DFT results

formula  space group  theory  result
wurtzite GaP  P63mc  PET-OMat-S (machine-learned potential)  unit cell volume 83.62 Å³; number of formula units Z 2
V3In2Sn5  C2/m  r²SCAN  unit cell volume 3499 Å³; number of atoms in the cell 160
NdTh2As3  Immm  r2SCAN+rVV10  cell volume V 323.9 Å³; number of formula units Z 2
TiIr2  Fd-3m  GGA-PBEsol  cell volume (24 atoms) 373.1 Å³
PtNi5  P-62m  GGA-PBEsol  unit-cell volume 67.68 Å³; number of formula units Z 1
AgIr7  P4/mmm  HSE12  cell volume V (8 atoms) 114.7 Å³; volume per atom 14.34 Å³
MgZnBiSbN4  I-4m2  GGA-PBEsol  unit cell volume (16 atoms) 196.4 Å³
GdIrPt  Imma  r²SCAN  unit cell volume (12 atoms) 220.8 Å³